## orthorhombic Fe3NiB4 in Imm2, #44
GGA-PBEsol results
remark: another spin order may be lower
total spin moment: 3.37 μB/formula unit

## LaHgTc2O8 in P-3m1
r2SCAN+rVV10 results
total magnetic moment: 1.00 μB/formula unit

## hexagonal Ta3BeB5 in P-62m, #189
r²SCAN results
total spin moment: 0.00 μB/formula unit

## tetragonal SrCaCu2Sb4 in P4mm, #99
r2SCAN+rVV10 results
total spin moment: 0.00 μB/formula unit

## monoclinic Na2Sr3V2F12 in C2/m, #12
r2SCAN+U results
total spin moment: 0.00 μB per formula unit

## trigonal Mg3BiSb in P3m1, #156
r²SCAN results
magnetic moment per formula unit: 0.00 μB

## InSn2Sb in I-42d
r2SCAN+rVV10 results
total spin moment: 0.00 μB/formula unit

## orthorhombic manganese hexafluorozirconate in Imma, #74
r2SCAN+U results
total magnetic moment per formula unit: 0.00 μB

## tetragonal Fe2MoO6 in P-42_1m, #113
r2SCAN+U results
total spin moment: 0.00 μB per formula unit

## monoclinic Li2MoO3(OH)2 in Cc, #9
r2SCAN+rVV10 results
magnetic moment per formula unit: 0.00 μB

## rhombohedral BaTi2SnO6 in R3m, #160
r²SCAN results
magnetic moment: 0.00 μB per formula unit

## Fe3PtNi4 in Pmmm
WC results
remark: another spin order may be lower
total magnetic moment: 10.89 μB per formula unit